Simulation summary

compound & space group & case & functional & remark & result \\
\hline
AgNCO & P21/m, #11 & at a pressure of 1.5 GPa & TPSSh & - & calculated smallest valence-to-conduction band gap at the same k-point 4.060 eV \\
Au5Zn4Sn & P4/mmm, #123 & - & r²SCAN & - & volume-normalized absorption cross section of a small nanosphere in water (400–700 nm) 9.1 μm²/μm³; volume-normalized absorption cross section of a small nanosphere in water (700–1350 nm) 2.0 μm²/μm³ \\
amorphous Si46B30P24 oxide & - & - & r2SCAN+rVV10 & a learned potential made the glass & Cahill-Pohl minimum thermal conductivity at 300 K 0.95 W/m·K; Cahill minimum lattice thermal conductivity κ_min at high temperature 1.1 W/m·K; longitudinal sound velocity 5.12 km/s; transverse acoustic velocity 2.94 km/s \\
CrRh9Pt2 & P4/mmm, #123 & - & r²SCAN & - & bulk modulus B_0 262 GPa \\
Cs2NiCdH6 & Fm-3m, #225 & - & r²SCAN & - & volume per atom 17 Å³/atom \\
ZrNb2Te6 & P-31m, #162 & - & rVV10 & - & near-Fermi-level density of states (DOS, window half-width ≈ 0.2 eV) 0.685 states/eV per atom; Hill-averaged shear modulus G_H 21.73 GPa; polycrystalline Young's modulus (Hill) 53.99 GPa; elastic stiffness coefficient c11 85.31 GPa; elastic stiffness coefficient c12 22.39 GPa; elastic stiffness coefficient c13 17.51 GPa \\
Zr4N5 & C2/m & - & anisotropic Eliashberg theory in r2SCAN & - & anisotropic Eliashberg T_c (r2SCAN, with any spin-orbit correction) 9.4 K \\
SrZnGe2 & Cmcm, #63 & - & anisotropic Eliashberg theory in r2SCAN & - & anisotropic Eliashberg T_c (r2SCAN, with any spin-orbit correction) 2.0 K \\
Na2Li3TlBr6 & C2/m, #12 & - & r2SCAN+rVV10 shifted to the HSE06 gap & - & refractive index extrapolated to infinite wavelength 1.88; ε_∞ 3.53; n(589 nm) 1.93; static electronic birefringence 0.044; Δn at 589 nm 0.051; reciprocal dispersive power 25 \\
antiperovskite Sc3AlC & Pm-3m & electrons & HSE06+SOC & - & Seebeck coefficient at 900 K and a carrier concentration of 1e+18 cm⁻³ -26 μV/K; Seebeck coefficient at 900 K and a carrier concentration of 1e+19 cm⁻³ -28 μV/K; Seebeck coefficient at 900 K and a carrier concentration of 1e+20 cm⁻³ -37 μV/K; Seebeck coefficient at 900 K and a carrier concentration of 1e+21 cm⁻³ -65 μV/K \\
InGa7Te3Se5 & P3m1, #156 & under biaxial strain of -1.5% in the (0001) plane & GW (G₀W₀@r2SCAN) & - & calculated smallest valence-to-conduction band gap at the same k-point 1.289 eV \\
ordered SbTe0.5Se2.5 & Cmcm, #63 & - & r2SCAN+rVV10 & - & minimum Te–Se interatomic distance 2.54 Å; minimum Sb–Se interatomic distance 2.64 Å \\
K3BS3 & P21/c, #14 & - & r2SCAN and r2SCAN+rVV10 & - & ε_∞ 3.27; lattice contribution to the permittivity ε_latt 4.15; index of refraction 1.81; linear birefringence 0.095; reflectance R (hν < E_g) 0.083; high-frequency polarizability α_∞ 18.2 Å³ per formula unit \\
Na8SnSi6O18 & R-3m, #166 & positive charge carriers (holes) & HSE06+SOC & The holes are so heavy that they may hop rather than move in bands, which the calculation assumes & Seebeck coefficient at 900 K and a carrier concentration of 1e+18 cm⁻³ 879 μV/K; Seebeck coefficient at 900 K and a carrier concentration of 1e+19 cm⁻³ 681 μV/K; Seebeck coefficient at 900 K and a carrier concentration of 1e+20 cm⁻³ 482 μV/K; Seebeck coefficient at 900 K and a carrier concentration of 1e+21 cm⁻³ 283 μV/K \\
EuIr2Si2 & I4/mmm, #139 & - & RPBE & - & Eu spin magnetic moment m_s 6.64 μB \\
Ba2CuAuP2 & P-6m2 & - & r2SCAN+rVV10 & - & minimum Au–P interatomic distance 2.48 Å; minimum Cu–P interatomic distance 2.48 Å; minimum Ba–Cu interatomic distance 3.34 Å \\